crystal  space group  functional  remark  absorption threshold for vertical transitions at α = 1 μm⁻¹ [eV]  calculated absorption onset energy minus bandgap [eV]  absorption threshold for vertical transitions at α = 10 μm⁻¹ [eV]  α_direct at λ = 589 nm [per μm]  maximum theoretical PV efficiency for a 0.5-micrometer-thick absorber (direct absorption only) [%]
RbNdO2  R-3m  r2SCAN shifted to the HSE06 gap  4f levels left out  4.92  0.08  5.31  0.00  0.0
MgFeScO4  Imma  r2SCAN+U shifted to the HSE06 gap  -  4.38  0.14  4.65  0.00  0.0
CsGdZnTeSe2  Cmcm  r2SCAN+rVV10 shifted to the HSE06 gap  -  3.04  0.30  3.46  0.00  4.0
CsDySiS4  P2_12_12_1  r2SCAN+rVV10 shifted to the HSE06 gap  4f levels left out  4.18  0.26  4.54  0.00  0.0
Al2(SeO3)3  P63/m  r2SCAN shifted to the HSE06 gap  -  6.41  0.04  6.48  0.00  0.0
C13H20Cl2N2Ru  Cc  r2SCAN+rVV10 shifted to the HSE06 gap  -  4.66  0.67  5.56  0.00  0.0
Tl2PuBrCl4  R-3m  r2SCAN+rVV10 shifted to the HSE06 gap  -  4.96  2.09  5.29  0.00  1.0
Tl3WO3F3  R3  r2SCAN shifted to the HSE06 gap  -  4.76  0.45  4.78  0.00  0.0